MgMn<sub>4</sub>Cr<sub>2</sub>O<sub>12</sub> (No. 5) by r2SCAN+U+rVV10 -> average Bader charge of Mg 1.78 e, average Bader charge of Mn 1.97 e, average Bader charge of Cr 1.86 e, average Bader charge of O -1.12 e
Sc<sub>4</sub>Zr<sub>2</sub>Sn<sub>3</sub>N<sub>3</sub> (No. 15) by DFT-r2SCAN -> average Bader charge of Sc 1.57 e, average Bader charge of Zr 1.53 e, average Bader charge of Sn -1.09 e, average Bader charge of N -2.02 e
Pd<sub>8</sub>In<sub>2</sub>As (No. 71) by DFT-r2SCAN -> average Bader charge of Pd -0.23 e, average Bader charge of In 0.81 e, average Bader charge of As 0.22 e
Hf<sub>3</sub>Co<sub>4</sub>P<sub>4</sub> (No. 71) by DFT-r2SCAN -> average Bader charge of Hf 1.71 e, average Bader charge of Co -0.13 e, average Bader charge of P -1.16 e
SrMgPt<sub>4</sub> (No. 216) by DFT-r2SCAN -> average Bader charge of Sr 1.36 e, average Bader charge of Mg 1.60 e, average Bader charge of Pt -0.74 e
Pd<sub>12</sub>Au<sub>3</sub>Ga (No. 123) by DFT-r2SCAN -> average Bader charge of Pd -0.02 e, average Bader charge of Au -0.16 e, average Bader charge of Ga 0.72 e
Lu<sub>2</sub>GeBr<sub>2</sub> (No. 166) by r2SCAN+rVV10 -> average Bader charge of Lu 1.78 e, average Bader charge of Ge -2.06 e, average Bader charge of Br -0.75 e
Ba<sub>2</sub>Pd<sub>6</sub>AuSi (No. 12) by DFT-r2SCAN -> average Bader charge of Ba 1.33 e, average Bader charge of Pd -0.49 e, average Bader charge of Au -0.59 e, average Bader charge of Si 0.90 e
FePd<sub>8</sub>Ag<sub>2</sub> (No. 12) by DFT-r2SCAN -> average Bader charge of Fe 0.89 e, average Bader charge of Pd -0.14 e, average Bader charge of Ag 0.12 e
CaPt<sub>4</sub>In (No. 216) by DFT-r2SCAN -> average Bader charge of Ca 1.43 e, average Bader charge of Pt -0.55 e, average Bader charge of In 0.76 e
Ca<sub>7</sub>Al<sub>3</sub>N<sub>2</sub> (No. 65) by DFT-r2SCAN -> average Bader charge of Ca 1.33 e, average Bader charge of Al -1.71 e, average Bader charge of N -2.07 e
BaAg (No. 62) by DFT-r2SCAN -> average Bader charge of Ba 1.09 e, average Bader charge of Ag -1.09 e
Ba<sub>2</sub>ThIrO<sub>6</sub> (No. 225) by DFT-r2SCAN -> average Bader charge of Ba 1.58 e, average Bader charge of Th 2.60 e, average Bader charge of Ir 1.79 e, average Bader charge of O -1.26 e
C<sub>16</sub>H<sub>19</sub>I<sub>3</sub>N<sub>2</sub> (No. 12) by r2SCAN+rVV10 -> average Bader charge of C 0.14 e, average Bader charge of H 0.06 e, average Bader charge of N -1.29 e, average Bader charge of I -0.25 e
La<sub>2</sub>Cu<sub>5</sub>Al<sub>12</sub> (No. 166) by DFT-r2SCAN -> average Bader charge of La 1.27 e, average Bader charge of Cu -1.10 e, average Bader charge of Al 0.25 e
BaGa<sub>2</sub>Al<sub>2</sub> (No. 129) by DFT-r2SCAN -> average Bader charge of Ba 1.17 e, average Bader charge of Ga -1.34 e, average Bader charge of Al 0.75 e